crystal, method, distance to the next valence band [eV]
orthorhombic BaI2, r2SCAN+rVV10, 0.00